Crystal & Symmetry & System & Theory & Remark & Result & measured \\
\hline
Ca$_{3}$La$_{3}$(BO$_{3}$)$_{5}$ & P6$_{3}$mc & - & DFT (r2SCAN) & - & constant-volume heat capacity (Cv, 50 K) 62 J/(mol K); constant-volume heat capacity (Cv, 100 K) 190 J/(mol K); constant-volume heat capacity (Cv, 200 K) 348 J/(mol K); constant-volume heat capacity (Cv, 298 K) 434 J/(mol K); constant-volume heat capacity (Cv, 600 K) 559 J/(mol K); constant-volume heat capacity (Cv, 1000 K) 611 J/(mol K) & - \\
normal spinel manganese gallate (MnGa2O4) & - & - & r²SCAN+U & - & lattice vibrational entropy at 50 K 4.9 J/(mol K); lattice vibrational entropy at 100 K 24.5 J/(mol K); lattice vibrational entropy at 200 K 77.0 J/(mol K); lattice vibrational entropy at 298 K 124.6 J/(mol K); lattice vibrational entropy at 600 K 229.6 J/(mol K); lattice vibrational entropy at 1000 K 314.3 J/(mol K) & - \\
UPu2F8 & C2/m & - & r²SCAN+U & - & energy above the convex hull 127 meV per atom; electronic DOS g(E$_{F}$) 0.90 per eV per atom; bare electronic specific heat coefficient γ 23.3 mJ/(mol K²); crystallographic density D$_{x}$ 7.28 g/cm^3; Fermi-level DOS including spin-orbit effects 0.92 per eV per atom & - \\
Co5Al & P-62m & at 4 GPa & PBEsol+DMFT & - & Sommerfeld constant 58.350 mJ/(mol K²) & - \\
HfZr$_{2}$Pd$_{9}$ & P4/mmm & - & DFT (r2SCAN) & - & energy above the convex hull 24 meV per atom; cohesive energy 5.39 eV atom⁻¹; electronic DOS g(E$_{F}$) 0.26 per eV per atom; bare electronic specific heat coefficient γ 7.2 mJ/(mol K²); crystallographic density D$_{x}$ 11.47 g/cm^3; spin-orbit-corrected formation energy per atom -0.833 eV atom⁻¹ & - \\
Ag$_{2}$Te$_{2}$Se & C2/m & - & r²SCAN+rVV10 & - & energy above the convex hull 70 meV per atom; cohesive energy 2.81 eV atom⁻¹; electronic DOS g(E$_{F}$) 0.48 per eV per atom; bare electronic specific heat coefficient γ 5.70 mJ/(mol K²); crystallographic density D$_{x}$ 7.07 g/cm^3; spin-orbit-corrected formation energy per atom -0.007 eV atom⁻¹ & - \\
RbGeH & P2$_{1}$/m & - & r²SCAN+rVV10, quasi-harmonic to first order, at constant pressure, with the electrons' part, if any & - & C$_{p}$(300 K) from r2SCAN 57.6 J/(mol K) & - \\
YV2Al20 & Fd-3m & - & DFT (r2SCAN) & - & energy above the convex hull 0.0 meV per atom; cohesive energy 3.92 eV atom⁻¹; electronic DOS g(E$_{F}$) 0.35 per eV per atom; bare electronic specific heat coefficient γ 18.9 mJ/(mol K²); crystallographic density D$_{x}$ 3.25 g/cm^3 & - \\
Sc2GeN & P63/mmc & - & r²SCAN, harmonic & - & ratio of the frequencies just above and just below the lowest phonon gap in r2SCAN (1 for a gapless spectrum) 1.19; zero-point energy (ZPE) calculated with r2SCAN 51.5 meV per atom; r²SCAN-calculated S$_{vib}$ at 298 K 96.0 J/(mol K) & - \\
LiSr$_{2}$RuO$_{6}$ & I4/m & - & PBEsol+DMFT & - & Sommerfeld constant 19.58 mJ/(mol K²) & - \\
Ti$_{2}$CoIr$_{3}$ & R$\bar{3}$m & - & PBEsol+DMFT & - & Sommerfeld constant 23.844 mJ/(mol K²) & - \\
Sc6Cu5Au & Cmmm & - & DFT (r2SCAN) & - & energy above the convex hull 5 meV per atom; cohesive energy 4.29 eV atom⁻¹; electronic DOS g(E$_{F}$) 0.63 per eV per atom; bare electronic specific heat coefficient γ 17.9 mJ/(mol K²); crystallographic density D$_{x}$ 6.25 g/cm^3; spin-orbit-corrected formation energy per atom -0.379 eV atom⁻¹ & - \\
Ba$_{5}$Sr$_{4}$In$_{4}$ & I4/m & - & DFT (r2SCAN) & - & energy above the convex hull 21 meV per atom; cohesive energy 2.47 eV atom⁻¹; electronic DOS g(E$_{F}$) 1.02 per eV per atom; bare electronic specific heat coefficient γ 31.2 mJ/(mol K²); crystallographic density D$_{x}$ 4.39 g/cm^3 & - \\
Hf$_{2}$MnRh & - & (110) thin film, approximately 9 Å thick, with Ir on the outermost Mn sites & PBEsol+DMFT & - & Sommerfeld constant 4.652 mJ/(mol K²) & - \\
Ni$_{4}$Zn & R$\bar{3}$m & - & PBEsol+DMFT & - & Sommerfeld constant 70.15 mJ/(mol K²) & - \\
Cu3Al with Ni on 9 of 18 Cu sites & - & - & DFT (r2SCAN) & - & relative formation volume ΔV$_{f}$/V$_{elements}$ -6.31 %; formation enthalpy -0.328 eV/atom; reaction energy for formation from competing phases 0.036 eV/atom & - \\
solid CoGa & - & - & DFT (r2SCAN) & - & relative formation volume ΔV$_{f}$/V$_{elements}$ -22.3 %; formation enthalpy -35.4 kJ/mol; reaction energy for formation from competing phases -10.4 kJ/mol; Young's modulus E 153 GPa; inverse volume compressibility 185 GPa; shear modulus 56 GPa & - \\
MgRhIrAl & F$\bar{4}$3m & - & DFT (r2SCAN) & - & energy above the convex hull 0.0 meV per atom; cohesive energy 5.30 eV atom⁻¹; electronic DOS g(E$_{F}$) 0.24 per eV per atom; bare electronic specific heat coefficient γ 2.32 mJ/(mol K²); crystallographic density D$_{x}$ 10.39 g/cm^3; spin-orbit-corrected formation energy per atom -0.815 eV atom⁻¹ & - \\
La$_{5}$RhSi$_{2}$ & Pnma & - & DFT (r2SCAN) & - & energy above the convex hull 0.0 meV per atom; cohesive energy 5.01 eV atom⁻¹; electronic DOS g(E$_{F}$) 0.63 per eV per atom; bare electronic specific heat coefficient γ 11.84 mJ/(mol K²); crystallographic density D$_{x}$ 6.14 g/cm^3 & - \\
PaCo$_{2}$Ni & P4/mmm & - & DFT (r2SCAN) & - & energy above the convex hull 39 meV per atom; cohesive energy 5.33 eV atom⁻¹; electronic DOS g(E$_{F}$) 0.62 per eV per atom; bare electronic specific heat coefficient γ 5.80 mJ/(mol K²); crystallographic density D$_{x}$ 12.43 g/cm^3; spin-orbit-corrected formation energy per atom -0.253 eV atom⁻¹ & - \\
Zr$_{4}$Cu$_{3}$As$_{8}$ & P$\bar{4}$m2 & - & DFT (r2SCAN) & - & energy above the convex hull 32 meV per atom; cohesive energy 4.56 eV atom⁻¹; electronic DOS g(E$_{F}$) 0.32 per eV per atom; bare electronic specific heat coefficient γ 11.2 mJ/(mol K²); crystallographic density D$_{x}$ 7.22 g/cm^3 & - \\
Na4Li7Cu3SnTe9 & C2221 & - & r²SCAN, harmonic, at constant volume & - & r²SCAN-calculated harmonic lattice heat capacity C$_{v}$ at 298 K 559 J/(mol K) & - \\
Mg$_{15}$ZnO$_{16}$ & P4/mmm & - & DFT (r2SCAN) & - & lattice vibrational entropy at 50 K 6 J/(mol K); lattice vibrational entropy at 100 K 48 J/(mol K); lattice vibrational entropy at 200 K 240 J/(mol K); lattice vibrational entropy at 298 K 448 J/(mol K); lattice vibrational entropy at 600 K 922 J/(mol K); lattice vibrational entropy at 1000 K 1309 J/(mol K) & - \\
WPt6Zn & P4/mmm & - & DFT (r2SCAN) & - & energy above the convex hull 0.0 meV per atom; cohesive energy 5.80 eV atom⁻¹; electronic DOS g(E$_{F}$) 0.47 per eV per atom; bare electronic specific heat coefficient γ 8.80 mJ/(mol K²); crystallographic density D$_{x}$ 19.59 g/cm^3; spin-orbit-corrected formation energy per atom -0.334 eV atom⁻¹ & - \\
Y$_{4}$Fe$_{2}$In$_{5}$ & P2/m & - & DFT (r2SCAN) & - & energy above the convex hull 157 meV per atom; cohesive energy 3.79 eV atom⁻¹; electronic DOS g(E$_{F}$) 0.67 per eV per atom; bare electronic specific heat coefficient γ 17.5 mJ/(mol K²); crystallographic density D$_{x}$ 6.54 g/cm^3 & - \\
amorphous Co60B29Al11 & - & - & DFT (r2SCAN) & a learned potential made the glass & phonon entropy at 300 K 2.61 k_B per atom; zero point energy E$_{ZP}$ 58.0 meV per atom & - \\
magnesium sulphide (MgS) & Pmmn & - & DFT (r2SCAN) & - & lowest zone-center optical phonon frequency (negative if imaginary) 60.42 cm⁻¹; average linear thermal expansion coefficient at 300 K 3.907 10⁻⁶/K; mean Gruneisen parameter ⟨γ⟩ (300 K) 0.327; molar heat capacity at constant pressure and 300 K 43.72 J/(mol K); S_298.15 51.76 J/(mol K) & MgS (Fm-3m): heat capacity 45.6 J/(mol K) (298 K), standard entropy 50.33 J/(mol K) (298.15 K); MgS (cubic, Fm-3m): linear thermal expansion coefficient 14.6 10⁻⁶/K \\
Ni$_{4}$ZnAl & C2/m & (100) slab, 7.6 Å thin film & PBEsol+DMFT & - & Sommerfeld constant 27.570 mJ/(mol K²) & - \\
BaCr$_{2}$O$_{4}$ & Pmmn & - & r²SCAN+U & - & lattice vibrational entropy at 50 K 9.8 J/(mol K); lattice vibrational entropy at 100 K 30.8 J/(mol K); lattice vibrational entropy at 200 K 81.9 J/(mol K); lattice vibrational entropy at 298 K 128.8 J/(mol K); lattice vibrational entropy at 600 K 233.8 J/(mol K); lattice vibrational entropy at 1000 K 319.2 J/(mol K) & - \\
YRhCuSi2 & I-4m2 & - & DFT (r2SCAN) & - & energy above the convex hull 60 meV per atom; cohesive energy 5.41 eV atom⁻¹; electronic DOS g(E$_{F}$) 0.60 per eV per atom; bare electronic specific heat coefficient γ 7.05 mJ/(mol K²); crystallographic density D$_{x}$ 6.47 g/cm^3 & - \\
Y$_{3}$Ni$_{4}$Ga$_{4}$ & Immm & - & r²SCAN, quasi-harmonic to first order, at constant pressure, with the electrons' part, if any & - & C$_{p}$(300 K) from r2SCAN 274 J/(mol K) & - \\
Y$_{2}$AlSi & Pmc2$_{1}$ & - & DFT (r2SCAN) & - & energy above the convex hull 8 meV per atom; cohesive energy 4.86 eV atom⁻¹; electronic DOS g(E$_{F}$) 0.39 per eV per atom; bare electronic specific heat coefficient γ 3.68 mJ/(mol K²); crystallographic density D$_{x}$ 4.12 g/cm^3 & - \\